Calculated properties

According to r²SCAN, CaCuLaRh (Amm2) has a resistivity times mean free path along worst axis of 17.4 ×10⁻¹⁶ Ω m².
At the r²SCAN level, Al₂Au₅Cd (Immm) shows a resistivity times mean free path along worst axis of 13.9 ×10⁻¹⁶ Ω m².
At the r²SCAN level, HfP₂Ti₂Zr (I4mm) shows a resistivity times mean free path along worst axis of 52.4 ×10⁻¹⁶ Ω m².
At the r²SCAN level, In₃Ir₂Mg₃Pt (P-62m) shows a resistivity times mean free path along worst axis of 18.4 ×10⁻¹⁶ Ω m².